- FeB-type TiSi (Pnma): r²SCAN volume of the unit cell (8 atoms) 117.9 Å³
- RhCuRb2Br6 (P-3m1): r2SCAN+rVV10 volume of the unit cell (10 atoms) 281.5 Å³
- In2Al2As3Sb (Pm): PBEsol+D3(BJ) volume of the unit cell 209.4 Å³, number of atoms in the cell 8, volume per atom 26.17 Å³
- Ga4MgSr (P-6m2): r2SCAN+SOC volume of the unit cell (Z = 1) 126.9 Å³
- PdAl3 (Cmcm): r²SCAN volume of the unit cell 250.1 Å³, number of formula units Z 4
- TiFe2Si (P4/mmm): r²SCAN volume of the unit cell (4 atoms) 45.16 Å³
- IrYC (P4/mmm): r2SCAN+rVV10 volume of the unit cell (3 atoms) 49.41 Å³
- AgTlTe2 (I-4m2): r²SCAN volume of the unit cell (Z = 2) 239.4 Å³
- Al2Hf6PN (C2/m): r²SCAN volume of the unit cell (Z = 2) 363.1 Å³
- Ir3Rb2CsSe6 (Cm): GGA-PBEsol volume of the unit cell (Z = 2) 576.7 Å³
- CdMg2O3 (Immm): GGA-PBEsol volume of the unit cell 128.7 Å³, number of atoms in the cell 12
- RhBi24Sb7S48 (P1): r2SCAN+rVV10 volume of the unit cell (Z = 1) 2077 Å³, volume per atom 25.96 Å³
- GaBaPO (P3m1): r²SCAN volume of the unit cell 87.12 Å³, number of atoms in the cell 4
- BaCu4P2 (Cmmm): HSE volume of the unit cell (14 atoms) 248.8 Å³
- Au3FeZr2 (R-3m): optB88-vdW (remark: doubtful) volume of the unit cell (hexagonal axes, 18 atoms) 326.3 Å³
- Co3Al2B2 (Cmmm): GGA-PBEsol volume of the unit cell 133.7 Å³, number of formula units Z 2